Simulation summary

Compound; Space group; Theory; Magnitude of the exchange splitting of the valence band edge [eV]
Ba2ZnMoO6; Fm-3m; a calculation of effective masses (r2SCAN on HSE06's structure, without spin-orbit coupling); 0.00